With r2SCAN, we obtain for the Gd-Pt-Sn compound GdPtSn (Pnma, No. 62) (remark: metallic, and in good metals electrons carry most of the heat) a bulk over shear modulus of 2.59, a longitudinal sound speed of 3.85 km/s, a transverse sound speed of 1.95 km/s, a mean sound speed of 2.18 km/s, a Debye temperature of 231 K and a minimum lattice thermal conductivity of 0.55 W/(m K). With r2SCAN, we obtain for RbRh(SO4)2 (C2/m, No. 12) an energy above hull of 0.0 meV/atom, a cohesive energy of 4.39 eV/atom and a density of 3.72 g/cm³.